Calculated properties

crystal  space group  theory  atomic volume [A^3/atom]
HoMo6Se8  R-3  r2SCAN meta-GGA  20.5